First-principles data

formula & space group & theory & result \\
\hline
cubic Mn5Si3O12 & Ia-3d & B3LYP & G (polycrystalline average) 56.1 GPa; isotropic Young's modulus 148 GPa; isotropic Poisson's ratio 0.320 \\
hexagonal Cs2W3O9(TeO3) & P63 & BLYP & G (polycrystalline average) 18.9 GPa; isotropic Young's modulus 49.1 GPa; isotropic Poisson's ratio 0.301; C11 118 GPa; C12 51.7 GPa; C13 20.0 GPa \\